Calculated properties

Calculations on TiFeCo4 (F-43m) with WC yield a N(E) within ~0.4 eV of E_F of 1.218 states/eV per atom, a spin polarization near the Fermi level of -55.59 % and a max. atomic spin moment m_s of 2.760 μB.
Calculations on Hg on the Al site (next to 6 Al and 6 Nb) in HfNb7Al2C6 (P3m1) (x_Hg = 12.5%) with WC yield a N(E) within ~0.4 eV of E_F of 0.234 states/eV per atom.
Calculations on Au3Zn2Cu6 (C2/m) with GGA-PBEsol yield a N(E) within ~0.4 eV of E_F of 0.278 states/eV per atom and a mixing enthalpy with respect to C2/m Au3Cu8 and C2/m Au3Zn8 of -40.46 meV/atom.
Calculations on epsilon-HfH2 (I4/mmm) with r²SCAN yield a N(E) within ~0.4 eV of E_F of 0.179 states/eV per atom and a max. Γ phonon freq. (computed cell) of 1418 cm⁻¹.
With r²SCAN+rVV10, we obtain for MoVSe2Te2 (P3m1) a N(E) within ~0.4 eV of E_F of 0.228 states/eV per atom, a spin polarization near the Fermi level of 14.68 % and a max. atomic spin moment m_s of 1.127 μB.
Calculations on L12 titanium trialuminide (Pm-3m) with HSE yield a N(E) within ~0.4 eV of E_F of 0.445 states/eV per atom.
Calculations on TiVMoTe6 (Cm) with HSE yield a N(E) within ~0.4 eV of E_F of 0.368 states/eV per atom.
With r²SCAN+rVV10, we obtain for In on the Ag site (8-fold site) in Mg5Ag4Cu (P4/mmm) (1 out of 16) a N(E) within ~0.4 eV of E_F of 0.267 states/eV per atom.